When BeBrF (P21/c) is calculated with r2SCAN+rVV10, the magnetic moment per formula unit is 0.00 μB.

We ran r²SCAN on hexagonal InNi₂ (P6₃/mmc, No. 194) and found that its magnetic moment is 0.00 μB per formula unit.